At the r2SCAN meta-GGA level, scotlandite (lead sulfite) shows a single-crystal elastic constant C11 of 110 GPa, a single-crystal elastic constant C12 of 50.2 GPa, a single-crystal elastic constant C13 of 37.7 GPa, a single-crystal elastic constant C22 of 114 GPa, a single-crystal elastic constant C23 of 33.0 GPa and a single-crystal elastic constant C33 of 100 GPa.
According to r²SCAN+rVV10, Ba2ZnBi2 in Ibam has a G-modulus of 17.8 GPa, a Young's modulus E of 45.2 GPa, a Poisson coefficient of 0.27, a density ρ of 6.76 g cm⁻³, a bulk modulus under hydrostatic loading of 33.0 GPa and an A_U of 0.75.
At the r2SCAN meta-GGA level, Y3SiO in Pnma shows a single-crystal elastic constant C11 of 143 GPa, a single-crystal elastic constant C12 of 64.3 GPa, a single-crystal elastic constant C13 of 45.9 GPa, a single-crystal elastic constant C22 of 169 GPa, a single-crystal elastic constant C23 of 56.5 GPa and a single-crystal elastic constant C33 of 155 GPa.
According to r2SCAN meta-GGA, Zr8Pd3Ag in P4/mmm has a volume-normalized absorption cross section of a small nanosphere in water (400–700 nm) of 14 μm²/μm³ and a volume-normalized absorption cross section of a small nanosphere in water (700–1350 nm) of 3.9 μm²/μm³.
At the r²SCAN with HSE06 band edges level, an O_N center in Sr3WN4 in Pmn2_1 (site 4b at 0.2 0.69 0.55) shows a number of unpaired electrons (q = +1) of 0.00, a number of unpaired electrons (q = 0) of 1 and a number of unpaired electrons (q = -1) of 0.00.
According to r2SCAN meta-GGA, ordered Ba0.75Sr0.25Au in Im-3m has a bulk modulus B_0 of 38 GPa.
According to r²SCAN+rVV10 with HSE06 band edges, a Mg_Sn center in Cu2MgSnTe4 in I-4 (in the growth that favours it most) (remark: further charges may be stable) has a formation energy in the -1 charge state with the Fermi level at the valence band maximum of 1.62 eV and a formation energy in the -2 charge state with the Fermi level at the valence band maximum of 1.82 eV.
According to HSE06 hybrid DFT, InScO3 in Imma (remark: without LO-TO splitting) has a maximum zone-center phonon frequency (no LO-TO splitting) of 688 cm-1.
According to r2SCAN meta-GGA, t-zirconia has an E_f of -3.71 eV/atom. As measured, ZrO2 (baddeleyite, P21/c) has a formation enthalpy of -1100.6 kJ/mol.
At the r²SCAN+rVV10 with HSE06 band edges level, Fm-3m Ag(111) on P63/mmc MoSe2(0001), fit 2 (remark: this method failed a lab check: a barrier's change between two metals on one substrate) shows a φ_Bn of 0.369 eV and a φ_Bp of 1.03 eV.
According to r²SCAN+rVV10, rhombohedral IrF3(01-12) deposited on HfO2(010) (Pbca) has a W_sep of 2.46 J/m^2, a shortest nearest-neighbour distance across the interface of 2.02 Å and a dipole potential step across the interface of 1.71 eV.
According to r²SCAN+rVV10 shifted to the HSE06 gap, Tl2PbSiTe4 in I-42m has a theoretical absorption onset energy minus bandgap of 0.36 eV, an E_onset (direct absorption, α = 10/μm) of 2.05 eV, an α_dir(589 nm) of 13 per μm and a theoretical maximum power conversion efficiency of a 0.5 μm thick solar cell from direct absorption of 22.2 %.
At the r2SCAN meta-GGA level, the (101) face of LaFe2Ge2 in I4/mmm (terminated by a half-occupied layer of La, with Fe beneath) shows an E_vac − E_F of 2.49 eV.
At the r2SCAN meta-GGA level, TlDy3Te2 in Immm (remark: 4f moments left out) shows a magnetic moment of 0.00 Bohr magnetons per atom.
At the GGA-PBEsol level, the (113) face of ZrMo7 in P4/mmm shows an E_surf of 3.07 J/m^2.
At the r2SCAN meta-GGA level, amorphous Si40B39Al21 oxynitride with 19% N (remark: a learned potential made the glass) shows a static relative permittivity of 4.947.